Computed values

Q: What does PBE+D3 give for NiSO4 (space group Cmcm, No. 63) (remark: D3 may have made this false)?
A: The spin magnetic moment of Ni is 1.58 Bohr magnetons.
As measured, NiSO4 (Cmcm) has an ordered moment of 2.1 μB (orthorhombic, for Ni, 4.2 K).